r2SCAN meta-GGA predicts that LiAuS in No. 70 has a square root of the a-axis mean-square displacement of S at 298 K of 0.142 angstrom, a u_rms(S) along b at 298 K of 0.123 angstrom and a u_rms of S along c at 298 K of 0.135 angstrom. r2SCAN meta-GGA gives CaPt₂O₄ in No. 131 an electric field gradient V_zz at Ca of -0.89 ×10²¹ V/m², an EFG asymmetry (Ca) of 0.86, an absolute value of the nuclear quadrupole coupling constant of calcium of 0.877 MHz, a position of the highest-frequency peak in the calcium NQR spectrum of 0.173 MHz, an electric field gradient V_zz at O of 10.0 ×10²¹ V/m² and an EFG asymmetry (O) of 0.81.